Q: What does HSE06 give for N substituting for O (5-fold site) in Li3TaO4 (space group P2/c) (1 in 16) (remark: doubtful: it includes the strain energy of another functional's geometry)?
A: The substitutional energy is 5.57 eV.

Q: What does r2SCAN give for Hf6BP2 (space group P-62m)?
A: The elastic modulus c11 is 297 GPa, the elastic modulus c12 is 89.0 GPa, the elastic modulus c13 is 104 GPa, the elastic modulus c33 is 262 GPa and the elastic modulus c44 is 122 GPa.

Task: estimate the PBEsol, with HSE06's band energies result for calcite-type indium borate.
Answer: acoustic phonon contribution to electron resistivity (to the nearest 5%) 0.00 %, electron momentum relaxation time 19 fs, electron mobility along the highest-mobility axis (full matrix elements) 82 cm2/V·s, absolute value of the Seebeck coefficient S at n = 10¹⁸ cm⁻³ (n-type, same model) 350 μV K⁻¹, conduction-band density-of-states mass from the HSE06 band structure 0.46 m_0 and magnitude of the Seebeck coefficient at a hole concentration of 10¹⁸ cm⁻³ in that model 670 μV K⁻¹

Task: estimate the r2SCAN+rVV10 result for CdI2-type tin diselenide.
Answer: lattice thermal conductivity along the most conductive direction at 300 K (BTE, r2SCAN) 9.68 W/(m·K)

Task: estimate the r2SCAN+rVV10 result for Mg3GaBi2 (space group C2/m).
Answer: formation enthalpy -0.15 eV/atom

Task: estimate the r2SCAN+rVV10 result for CsPSeS2 (space group Immm) (for T = 300 K).
Answer: wavenumber below which vibrational modes carry 50% of the heat current 28 cm^-1 and wavenumber below which vibrational modes carry 90% of the heat current 93 cm^-1

Q: What does r2SCAN with HSE06 band edges give for a vacant La site in La3CuGeS7 (space group P63) (remark: further charges may be stable)?
A: The emission FWHM at 300 K for electron capture in charge state -2 is 0.35 eV.

Q: What does r2SCAN give for Sr8Au2P (space group P-1)?
A: The Vzz(P) is 0.82 ×10²¹ V/m² and the P quadrupolar asymmetry parameter ηQ is 0.72.

Task: estimate the r2SCAN + SOC result for CdI2-type TiCl2 (space group P-3m1).
Answer: m_orb(Ti) for M ∥ a -0.026 μ_B

Q: What does r2SCAN give for BaCaPd2As2 (space group P-3m1)?
A: The shear modulus μ is 29.4 GPa, the E is 77.4 GPa, the Poisson's ratio is 0.32, the density is 6.31 g/cm3, the B is 65.9 GPa and the AU is 0.53.

Q: What does r2SCAN+rVV10 give for InTe (100) grown on CuSe2 (101)?
A: The work of separation is 0.694 J m⁻², the minimum distance across the interface d_min is 2.79 Å and the contact potential difference Φ(film) − Φ(substrate) is -0.806 eV.

Task: estimate the r2SCAN+rVV10 shifted to the HSE06 gap result for Rb2SnBr2F4 (space group I4/mmm).
Answer: photon energy at which the direct absorption coefficient reaches 1 μm⁻¹ 5.23 eV, theoretical absorption onset relative to the band gap 0.30 eV, photon energy at which the direct absorption coefficient reaches 10 μm⁻¹ 5.76 eV, coefficient of direct absorption for 589 nm light 0.00 per μm and η_max of an ideal 0.5 μm thick solar cell (direct transitions only) 0.0 %